DFT results

compound	symmetry	theory	result
Hf2Cu2Al3 intermetallic	Cmcm	r2SCAN meta-GGA	average interband ε₂ between 800 and 2500 nm 38
Mg3Ir2Cu intermetallic	Cmmm	r2SCAN meta-GGA	elastic constant C44 98.5 GPa; elastic constant C55 97.4 GPa; elastic constant C66 32.8 GPa